With r2SCAN meta-GGA, we obtain for L12 Ni3Ge a conventional cell volume of 44.08 Å³ and a number of atoms in the cell of 4.
With rev-vdW-DF2, we obtain for orthorhombic stannous telluride (Pnma) a conventional cell volume of 257.0 Å³ and a number of atoms in the cell of 8.
With optB86b-vdW, we obtain for Mg3Zr4Al (P4/mmm) a unit-cell volume (8 atoms) of 166.7 Å³.
Calculations on NaBaBO3 (C2/m) with r2SCAN meta-GGA yield a unit cell volume of 323.5 Å³ and a number of atoms in the cell of 24.
With DFT-LDA, we obtain for hexagonal B6N5Sb (P-62m) a cell volume (Z = 1) of 126.2 Å³.
With SCAN, we obtain for CdCo2Ge (Fm-3m) a conventional cell volume (16 atoms) of 212.9 Å³.
Calculations on cubic ZrAg2In (F-43m) with PET-OMAD-S (machine-learned potential) yield a volume of the unit cell of 302.6 Å³ and a number of atoms in the cell of 16.
Calculations on V18CuNi2P3 (P3) with DFT (PBEsol) yield a volume of the conventional unit cell of 292.4 Å³, a number of atoms in the cell of 24 and a volume per atom of 12.18 Å³.
Calculations on orthorhombic TaW2MoSi8 (Cmmm) with MS0 yield a volume of the unit cell (24 atoms) of 326.8 Å³.
Calculations on orthorhombic CsHg2TlTe4 (I222) with TM yield a unit cell volume (16 atoms) of 627.8 Å³.
Calculations on monoclinic Cs3Ga2AlTe6 (C2/c) with r²SCAN+rVV10 yield a unit cell volume of 1909 Å³ and a number of formula units Z of 4.
With PET-OMAD-S (machine-learned potential), we obtain for tetragonal ZrNiGe (P4/nmm) a volume of the conventional unit cell of 92.76 Å³ and a number of formula units Z of 2.
Calculations on orthorhombic ScPd3Ag (Cmmm) with r2SCAN meta-GGA yield a volume of the unit cell of 320.0 Å³ and a number of atoms in the cell of 20.
With r2SCAN meta-GGA, we obtain for Hf6Ga2N (P4/mmm) a unit cell volume (Z = 1) of 163.0 Å³ and a volume per atom of 18.11 Å³.
With r2SCAN meta-GGA, we obtain for hexagonal TaRh3 (P6_3/mmc) a unit cell volume (8 atoms) of 115.4 Å³ and a volume per atom of 14.43 Å³.
Calculations on Hg3Se2Br2 (C2/m) with revTPSS yield a volume of the unit cell of 1691 Å³, a number of formula units Z of 8 and a volume per atom of 30.19 Å³.